VCr2C2 in Cmcm was studied in r2SCAN meta-GGA, where its unit cell volume equals 192.4 Å³ and its number of atoms in the cell equals 20.

Within DFT-LDA, CaAl2Si2 in P63/mmc is found to have a unit cell volume (Z = 2) of 201.2 Å³.

SrPtH4 in Immm was studied in r2SCAN meta-GGA, where its unit cell volume (12 atoms) equals 147.8 Å³.

Within DFT (PBE), rock salt nickelous oxide (remark: not the ground state; doubtful) is found to have a unit cell volume (8 atoms) of 75.33 Å³.

La3Pd2Ag in R-3c was studied in DFT (PBEsol), where its unit cell volume (hexagonal axes) equals 985.3 Å³ and its number of formula units Z equals 6.

InScN2 in R3m was studied in DFT-LDA, where its unit cell volume (hexagonal axes, 12 atoms) equals 174.1 Å³.

TiNbCN in P4/mmm was studied in LAK, where its unit cell volume (4 atoms) equals 43.32 Å³.

Within r2SCAN meta-GGA, HfGaS2 in R-3m is found to have a unit cell volume (hexagonal axes, Z = 3) of 280.5 Å³.

Within DFT (PBEsol), NiAs-type scandium monotelluride in P63/mmc is found to have a unit cell volume (4 atoms) of 98.16 Å³.

Within HSE06 hybrid DFT, SrCo5P2 in Immm is found to have a unit cell volume (Z = 2) of 207.9 Å³.

Within r²SCAN+rVV10, NaHg2TaBr6 in Fm-3m is found to have a unit cell volume (Z = 4) of 1256 Å³ and a volume per atom of 31.39 Å³.

Within DFT (PBE), CuGaCl4 in I-4 is found to have a unit cell volume of 347.3 Å³, a number of atoms in the cell of 12 and a volume per atom of 28.94 Å³.

Zr2S4Br3Cl in P1 was studied in rVV10, where its unit cell volume equals 259.4 Å³ and its number of formula units Z equals 1.

KInO2 in I-42d was studied in r2SCAN meta-GGA, where its unit cell volume equals 285.8 Å³, its number of formula units Z equals 4 and its volume per atom equals 17.86 Å³.

Sc2HfIr2 in P-3m1 was studied in DFT (PBEsol), where its unit cell volume equals 96.58 Å³ and its number of atoms in the cell equals 5.

MgZn3F8 in Immm was studied in r2SCAN meta-GGA, where its unit cell volume equals 273.1 Å³ and its number of formula units Z equals 2.

Within DFT (PBEsol), CoAu3Sn4 in P-3m1 is found to have a unit cell volume of 165.1 Å³ and a number of atoms in the cell of 8.

Within SevenNet-l3i5 (machine-learned potential), Hf2Si (dihafnium silicide) in P-62m is found to have a unit cell volume (Z = 3) of 171.9 Å³ and a volume per atom of 19.10 Å³.

Within vdW-DF3-opt1, MgMo5Se8 in F-43m is found to have a unit cell volume of 1194 Å³ and a number of formula units Z of 4.

BiSb3Te4I4 in P3m1 was studied in DFT-LDA, where its unit cell volume (Z = 1) equals 418.3 Å³.

Cu2ZnTiS4 in P222 was studied in r2SCAN meta-GGA, where its unit cell volume (Z = 1) equals 162.1 Å³.

VRhGa in I4mm was studied in MACE-MPA-0 (machine-learned potential), where its unit cell volume (Z = 2) equals 84.07 Å³ and its volume per atom equals 14.01 Å³.

Within r2SCAN meta-GGA, NaRhSSe in R3m is found to have a unit cell volume (hexagonal axes) of 231.9 Å³, a number of formula units Z of 3 and a volume per atom of 19.32 Å³.

Ga2TeS in R-3m was studied in PET-OMAD-S (machine-learned potential), where its unit cell volume (hexagonal axes) equals 251.5 Å³ and its number of formula units Z equals 3.